First-principles data

r2SCAN+U+rVV10 run on K5CrCl8 [Cmmm, no. 65] finished: energy above hull = 51 meV/atom, density = 1.93 g/cm³
r2SCAN+U run on V2O3 [Iba2] finished: energy above hull = 0.0 meV/atom, density = 4.78 g/cm³; vs experiment: V2O3 (R-3c): density = 4.87 g/cm³ (293 K)
r2SCAN+rVV10 run on K2LaAcTe4 [P2/m, no. 10] finished: energy above hull = 3 meV/atom, cohesive energy = 4.24 eV/atom, density = 5.01 g/cm³, formation energy with spin-orbit coupling = -1.744 eV/atom
DFT-r2SCAN run on K2U3O8(TeO3)2 [P-1] finished: energy above hull = 0.0 meV/atom, cohesive energy = 5.54 eV/atom, density = 5.89 g/cm³, formation energy with spin-orbit coupling = -2.581 eV/atom
r2SCAN+rVV10 run on TiF4 [I4/mmm] finished: energy above hull = 48 meV/atom, cohesive energy = 5.30 eV/atom, density = 3.50 g/cm³; vs experiment: TiF4 (Pnma): cohesive energy = 5.06 eV per atom (heats of formation), density = 2.798 g/cm³ (293.7 K)
DFT-r2SCAN run on Eu2(SO4)3 [R-3c, no. 167] finished: energy above hull = 24 meV/atom, cohesive energy = 4.87 eV/atom, density = 3.20 g/cm³; vs experiment: Eu2(SO4)3 (phase not stated): density = 3.997 g/cm³ (296 K, sample not very pure, pycnometry)
r2SCAN+rVV10 run on AgGa2Te3I [Cm, no. 8] finished: energy above hull = 22 meV/atom, cohesive energy = 2.96 eV/atom, density = 5.53 g/cm³, formation energy with spin-orbit coupling = -0.351 eV/atom
r2SCAN+U+rVV10 run on MoSBr3 [C2/c] finished: energy above hull = 144 meV/atom, density = 4.50 g/cm³
r2SCAN+rVV10 run on C8H9NO6 [Pc] finished: energy above hull = 175 meV/atom, cohesive energy = 4.94 eV/atom, density = 1.68 g/cm³
r2SCAN+rVV10 run on C20H16Br2Fe2 [P2_1/c, no. 14] finished: energy above hull = 239 meV/atom, cohesive energy = 5.05 eV/atom, density = 2.12 g/cm³
DFT-r2SCAN run on MgCr2HfS6 [R3, no. 146] finished: energy above hull = 91 meV/atom, cohesive energy = 4.60 eV/atom, density = 4.39 g/cm³, formation energy with spin-orbit coupling = -1.323 eV/atom
r2SCAN+U run on ordered Rb0.5K1.5MnF6 [P-4m2, no. 115] finished: energy above hull = 6 meV/atom, density = 3.23 g/cm³
r2SCAN+rVV10 run on PuSnBr6 [C2/m, no. 12] finished: energy above hull = 82 meV/atom, cohesive energy = 3.28 eV/atom, density = 5.08 g/cm³, formation energy with spin-orbit coupling = -1.281 eV/atom
r2SCAN+rVV10 run on H2TeO4 [Pc, no. 7] finished: energy above hull = 7 meV/atom, cohesive energy = 3.70 eV/atom, density = 4.83 g/cm³, formation energy with spin-orbit coupling = -1.035 eV/atom
r2SCAN+rVV10 run on SrCuCrTe3 [P21/m] finished: energy above hull = 61 meV/atom, cohesive energy = 3.74 eV/atom, density = 6.12 g/cm³, formation energy with spin-orbit coupling = -0.839 eV/atom
r2SCAN+rVV10 run on Pb2Cu2Cl7 [C2/m, no. 12] finished: energy above hull = 87 meV/atom, cohesive energy = 3.20 eV/atom, density = 4.38 g/cm³, formation energy with spin-orbit coupling = -0.997 eV/atom